Simulation summary

Formula	Method	Remark	Electronic contribution to the dielectric constant	Static dielectric constant ε0
germanium-tellurium-selenium-sulfur glass (22 at.% Ge, 5 at.% Te, 66 at.% Se and 7 at.% S)	r²SCAN+rVV10	a learned potential made the glass	6.49	8.40